DFT results

tetragonal In₃AgSb₂Te₂ (P4̄m2) by r²SCAN+rVV10, harmonic → highest r2SCAN phonon frequency 190 1/cm, r2SCAN phonon entropy S_ph(298 K) 366.4 J/(mol K), r²SCAN minimum phonon frequency (negative if imaginary, otherwise set to 0) 0 1/cm, r2SCAN rms vibrational amplitude of Te per Cartesian direction at 0 K 0.0431 Å, mean vibration frequency of tellurium atoms with the r²SCAN meta-GGA 106 1/cm, r²SCAN average force constant of tellurium 103 N/m
monoclinic Sn₂CuSb₃ (Cc) by r²SCAN+rVV10, harmonic → highest r2SCAN phonon frequency 215 1/cm, r2SCAN phonon entropy S_ph(298 K) 251.4 J/(mol K), r²SCAN minimum phonon frequency (negative if imaginary, otherwise set to 0) 0 1/cm, r2SCAN rms vibrational amplitude of Sn per Cartesian direction at 0 K 0.0413 Å, mean vibration frequency of tin atoms with the r²SCAN meta-GGA 121 1/cm, r²SCAN average force constant of tin 128 N/m
monoclinic Ga₂CuAgTe₂Se₂ (C2) by r²SCAN+rVV10, harmonic → highest r2SCAN phonon frequency 243 1/cm, r2SCAN phonon entropy S_ph(298 K) 324.0 J/(mol K), r²SCAN minimum phonon frequency (negative if imaginary, otherwise set to 0) 0 1/cm, mean vibration frequency of tellurium atoms with the r²SCAN meta-GGA 121 1/cm, r²SCAN average force constant of tellurium 137 N/m
tetragonal Ga₂CuLiTe₄ (I4̄) by r²SCAN+rVV10, harmonic → highest r2SCAN phonon frequency 367 1/cm, r2SCAN phonon entropy S_ph(298 K) 308.0 J/(mol K), r²SCAN minimum phonon frequency (negative if imaginary, otherwise set to 0) 0 1/cm, r2SCAN rms vibrational amplitude of Te per Cartesian direction at 0 K 0.0409 Å, mean vibration frequency of tellurium atoms with the r²SCAN meta-GGA 110 1/cm, r²SCAN average force constant of tellurium 119 N/m